| Compound | Space group | Functional | Tc obtained from the isotropic Eliashberg equations with the r²SCAN functional [K] |
|---|---|---|---|
| delta′-LiAl3 | Pm-3m | isotropic Eliashberg theory in r2SCAN | 0.3 |
| Li5InB4 | P2/m | isotropic Eliashberg theory in r2SCAN | 2.7 |
| PaPt5Si | P4/mmm | isotropic Eliashberg theory in r2SCAN | 0.5 |
| Y2ON | R-3m | isotropic Eliashberg theory in r2SCAN | 1.0 |